Computed values

## Hf4C2AsS (space group P-6m2, no. 187), -0.5% uniaxial strain parallel to [0001]
SCAN+rVV10 results
calculated band gap: 0.00 eV

## In2Ga4NP4As (space group P1), +1% biaxial strain in the (100) plane
DFT-HSE06 results
lowest ω_opt(Γ) (< 0 if imaginary): 70.97 cm^-1